Ti4ZnC2Sb [P-6m2] / DFT-r2SCAN / interband ε2 (3 eV): 12 / interband ε2 (5 eV): 11
NbW3Mo2 [Imma] / DFT-r2SCAN / interband ε2 (3 eV): 23 / interband ε2 (5 eV): 25